First-principles data

When HfCoPt$_{2}$ in P4/mmm is calculated with r²SCAN+rVV10 (remark: other calculations of this phase find no net moment), the magnetic moment per formula unit is 1.00 μB. We ran r²SCAN+rVV10 on LiNiCuZnSb$_{2}$ in P4/nmm and found that its magnetic moment per formula unit is 0.00 μB.